compound & symmetry & theory & result \\
\hline
Mg2Au3Sn intermetallic & P4/mmm & DFT-r2SCAN & N(E_F) including spin-orbit coupling 0.24 per eV per atom \\
hafnium zirconium silicide (HfZrSi) & Fmmm & DFT-r2SCAN & N(E_F) including spin-orbit coupling 0.43 per eV per atom; cohesive energy per atom with spin-orbit coupling (SOC) 6.22 eV atom⁻¹ \\
lead uranium sulfide (PbUS3) & Pnma & r2SCAN+rVV10 & N(E_F) including spin-orbit coupling 0.44 per eV per atom \\
yttrium iridium copper carbide (Y2IrCuC) & P4/mmm & DFT-r2SCAN & N(E_F) including spin-orbit coupling 0.30 per eV per atom; cohesive energy per atom with spin-orbit coupling (SOC) 5.74 eV atom⁻¹ \\
SrInSn3 intermetallic & Pnma & DFT-r2SCAN & N(E_F) including spin-orbit coupling 0.50 per eV per atom \\
V2WPt5 & Pbam & DFT-r2SCAN & N(E_F) including spin-orbit coupling 0.86 per eV per atom; cohesive energy per atom with spin-orbit coupling (SOC) 5.77 eV atom⁻¹ \\
TaNbMoCr intermetallic & F-43m & DFT-r2SCAN & N(E_F) including spin-orbit coupling 0.76 per eV per atom \\
barium yttrium plutonium oxide (Ba4YPu3O12) & Im-3m & DFT-r2SCAN & N(E_F) including spin-orbit coupling 0.76 per eV per atom \\
Sc4AgAu5 intermetallic & P4/mmm & DFT-r2SCAN & N(E_F) including spin-orbit coupling 0.53 per eV per atom \\
Sr4SbAs2 & I-42d & r2SCAN+rVV10 & N(E_F) including spin-orbit coupling 0.74 per eV per atom \\
gold silicide (Au2Si) & Pna21 & DFT-r2SCAN & N(E_F) including spin-orbit coupling 0.25 per eV per atom \\
Pd8BBi2 & C2/m & DFT-r2SCAN & N(E_F) including spin-orbit coupling 0.38 per eV per atom \\